Calculated properties

When CrH2O4V [C2/m] (temperature: 300) is calculated with Boltzmann equation in the hybrid HSE06+D3, the average phonon broadening relative to mode frequency at 300 K from the BTE with the HSE06 hybrid functional is 0.46 % and the κ_C/(κ_P + κ_C) at 300 K (phonon BTE, HSE06) is 0.20 %.